Computed values

RbAgO2 in Cmcm, temperature: 300, carriers: electrons, doping: 19 by DFT (r2SCAN) → AMSET electron mobility along the second-best axis at room temperature 1 cm² V⁻¹ s⁻¹, Fröhlich scattering fraction for electrons in the impurity-free crystal at room temperature 98 %, Fröhlich scattering rate for electrons in the pristine material at room temperature 388.1 per ps, μ<sub>e</sub> (n = 10¹⁹ cm⁻³, 300 K, AMSET) 4 cm² V⁻¹ s⁻¹, electrical conductivity at an electron concentration of 10¹⁹ cm⁻³ and 300 K (AMSET) 6 S/cm, AMSET-calculated best-axis power factor (PF) at room temperature, maximized over electron concentration 20.9 μW/(cm K²)